## Ba2O8Si2Te in #100
r²SCAN results
mass per unit volume: 4.63 g cm⁻³
formation energy with respect to competing phases: 45 meV/atom
cohesion energy: 5.67 eV/atom

## InKO2 in #166
r²SCAN results
mass per unit volume: 5.33 g cm⁻³
formation energy with respect to competing phases: -118 meV/atom
cohesion energy: 4.04 eV/atom

## HfMo2 in #227
r²SCAN results
mass per unit volume: 11.43 g cm⁻³
formation energy with respect to competing phases: -117 meV/atom
cohesion energy: 6.04 eV/atom
electronic density of states at the Fermi level N(E_F): 0.47 per eV per atom
measured: HfMo2 (phase not stated): density = 11.5 g/cm³ (approximate)

## La3NS3 in #62
r²SCAN results
mass per unit volume: 5.14 g cm⁻³
formation energy with respect to competing phases: -24 meV/atom
cohesion energy: 5.98 eV/atom

## FeRe3O12 in I213
r²SCAN+U results
mass per unit volume: 2.85 g cm⁻³
formation energy with respect to competing phases: 21 meV/atom

## Ge2Hf2IrOs3 in #115
r²SCAN results
mass per unit volume: 16.91 g cm⁻³
formation energy with respect to competing phases: 262 meV/atom
cohesion energy: 6.82 eV/atom
electronic density of states at the Fermi level N(E_F): 0.33 per eV per atom

## K2S3Ti in #15
GGA-PBE results
mass per unit volume: 2.26 g cm⁻³
cohesion energy: 4.09 eV/atom

## NiPTh2 in #38
r²SCAN results
mass per unit volume: 10.42 g cm⁻³
formation energy with respect to competing phases: 150 meV/atom
cohesion energy: 5.90 eV/atom
electronic density of states at the Fermi level N(E_F): 0.81 per eV per atom